Computed values

[r²SCAN] YPt2Ge2 (P4/nmm): B0 = 143 GPa
[Hartree-Fock] beta-cristobalite-like CO2: B0 = 189 GPa; vs measured: bulk modulus 136 GPa (V (partially collapsed β-cristobalite), EOS fit to 8-65 GPa data, XRD equation of state)
[SevenNet-l3i5 (machine-learned potential)] SrMg2PbTe4 (P2/m): B0 = 38 GPa
[r2SCAN+D4] Sc2ZrC2Bi2 (R-3m): B0 = 63 GPa
[r2SCAN+rVV10] BiIn2Te4 (P4/nnc): B0 = 19 GPa
[r²SCAN] BaMgIn2Al (I-4m2): B0 = 43 GPa
[r²SCAN] ZrTi2PdN (P4/mmm): B0 = 184 GPa
[r²SCAN] Mg4VN4 (P-1): B0 = 135 GPa
[r²SCAN] YCo3Si7 (R-3c): B0 = 166 GPa
[r²SCAN] Rb2SrBe2H8 (R-3m): B0 = 25 GPa
[r²SCAN] MgPd2Al3 (P6/mmm): B0 = 116 GPa
[r²SCAN] Sr2MgPd3Al4 (P-4m2): B0 = 72 GPa
[r2SCAN+rVV10] Sr(OH)2 (Pnma): B0 = 48 GPa
[r2SCAN+rVV10] BaLaAuSe2S (Cmcm): B0 = 53 GPa
[r²SCAN] SrPdCuAl5 (Imm2): B0 = 84 GPa
[MACE-MPA-0 (machine-learned potential)] Mn5Al6 (Immm): B0 = 103 GPa
[r²SCAN] LaNiZn (P-62m): B0 = 74 GPa
[PET-OMat-S (machine-learned potential)] MgHg5Se4Te2 (P3m1): B0 = 38 GPa
[r²SCAN] double perovskite Ba2YSbO6 (Fm-3m): B0 = 144 GPa
[r2SCAN+rVV10] C13H14AgClN2O4S2 (P-1): B0 = 13 GPa
[r²SCAN] Na4Cd3V3O12Cl (P-43n): B0 = 37 GPa
[PBEsol] YSc2AlN4 (R3m): B0 = 205 GPa
[r²SCAN] CsSrDySe3 (P21/c): B0 = 37 GPa
[r2SCAN+U] Ba2LaCr2TaO8 (P4/mmm): B0 = 138 GPa
[r²SCAN] ScMgSb (P4/nmm): B0 = 56 GPa
[r²SCAN] LaAg2GeSi (I4mm): B0 = 92 GPa
[PET-OMAD-S (machine-learned potential)] Hf3Zr2VN6 (P3m1): B0 = 250 GPa
[PBEsol] ordered Zn0.5Hg0.5C2N2Se1.5S0.5 (P1): B0 = 7 GPa
[PET-OMat-S (machine-learned potential)] Ta2W2Co (I4/mmm) (remark: not the ground state): B0 = 234 GPa
[r²SCAN] BaPdIn2 (Cmcm): B0 = 45 GPa
[PET-OMat-S (machine-learned potential)] Fe3CoPdIr (P3m1): B0 = 168 GPa
[r2SCAN+rVV10] C14H20CoN10O8 (P-1): B0 = 28 GPa